Computed values

isotropic Eliashberg theory in r2SCAN run on hexagonal Ti2AlO [P63/mmc], spin-orbit: if heavy finished: isotropic Eliashberg T_c = 1.3 K
isotropic Eliashberg theory in r2SCAN run on orthorhombic La4N3F [Cmmm] finished: isotropic Eliashberg T_c = 1.5 K
isotropic Eliashberg theory in r2SCAN run on MgPd2In3 [P-4m2], spin-orbit: if heavy finished: isotropic Eliashberg T_c = 0.0 K
isotropic Eliashberg theory in r2SCAN run on rhombohedral ScZr2N2S2 [R-3m], spin-orbit: if heavy finished: isotropic Eliashberg T_c = 0.0 K
isotropic Eliashberg theory in r2SCAN run on orthorhombic ZrCu7Al5 [Imm2] finished: isotropic Eliashberg T_c = 0.0 K
isotropic Eliashberg theory in r2SCAN run on orthorhombic ZrGe3 [Cmcm] finished: isotropic Eliashberg T_c = 0.4 K
isotropic Eliashberg theory in r2SCAN run on rhombohedral Ti3B2N2 [R-3m] finished: isotropic Eliashberg T_c = 0.2 K